Q: What does DFT-r2SCAN give for Ru2Ir [Pnma]?
A: The formation energy from the elements is -0.06 eV per atom.

Q: What does DFT-r2SCAN give for orthorhombic Rh₅GaSn₂ [Pbam]?
A: The main component Vzz of the EFG tensor at Ga is 4.93 ×10²¹ V/m², the asymmetry parameter η of the Ga EFG tensor is 0.35, the magnitude of the Ga quadrupole coupling constant is 20.4 MHz, the position of the highest-frequency peak in the gallium NQR spectrum is 10.4 MHz, the main component Vzz of the EFG tensor at Sn is 8.20 ×10²¹ V/m² and the asymmetry parameter η of the Sn EFG tensor is 0.42.

Q: What does DFT-PBEsol give for tetragonal HfFeAl₅ [P4/mmm] (at 2.5 GPa)?
A: The D(E) averaged from about 0.2 eV below to about 0.2 eV above EF is 0.383 states/eV per atom.

Task: estimate the DFT-r2SCAN result for triclinic Pd₁₃Se₂ [P1̄].
Answer: density of electronic states at εF 0.81 per eV per atom

Q: What does DFT-r2SCAN give for YAu2Sn [Fm-3m] (remark: metallic, and in good metals electrons carry most of the heat)?
A: The ratio of bulk modulus to shear modulus is 5.69, the longitudinal elastic wave velocity (vl) is 3.23 km s⁻¹, the sound velocity vT (shear mode) is 1.22 km s⁻¹, the mean acoustic wave velocity is 1.38 km s⁻¹, the Debye temperature is 148 K and the κ_min is 0.41 W m-1 K-1.

Q: What does r2SCAN + SOC give for electron transport in monoclinic CaP₂N₄ [Cc]?
A: The (S²σ/τ)_max at room temperature is 16 ×10¹⁰ W/(m K² s), the (S²σ/τ)_max at T = 600 K is 38 ×10¹⁰ W/(m K² s) and the (S²σ/τ)_max at T = 900 K is 52 ×10¹⁰ W/(m K² s).

Q: What does r2SCAN+rVV10 give for monoclinic GeNb₂Se₆ [C2/m]?
A: The cell volume per atom is 23.0 A^3/atom.

Task: estimate the DFT-r2SCAN result for orthorhombic NaScP₂S₆ [Fdd2] (remark: without LO-TO splitting).
Answer: highest optical phonon frequency at Γ 615 cm-1

Q: What does r2SCAN+rVV10 with HSE06 band edges give for orthorhombic Pt₃Ge₂(100) on orthorhombic Si₂CN₄(100) (remark: this method failed a lab check: a barrier's change between two metals on one substrate)?
A: The electron injection barrier is 3.61 eV and the hole injection barrier is 2.16 eV.

Q: What does DFT-HSE06 give for GaBr2 [C2/m] (at 6 GPa)?
A: The E_onset (α = 10 μm⁻¹) is 4.056 eV, the reflectance at 589 nm is 14.78 %, the optical constant n at 589 nm is 2.249, the k (589 nm) is 0.000, the optical constant n at 193 nm is 2.255 and the k (193 nm) is 1.080.

Q: What does r2SCAN+rVV10 give for SnS on In2Se3-down?
A: The Eb is 15.03 meV Å⁻², the interlayer distance is 3.415 Å and the interfacial dipole step ΔV is 0.005 eV.

Task: estimate the r2SCAN+rVV10+SOC result for C2F3N [P21/c] (at 1.5 GPa).
Answer: cell volume per atom 12.4 A^3/atom